DFT (r2SCAN) run on InSn [P21/m, No. 11] finished: dNN(In–In) = 3.03 Å, dNN(Sn–Sn) = 3.03 Å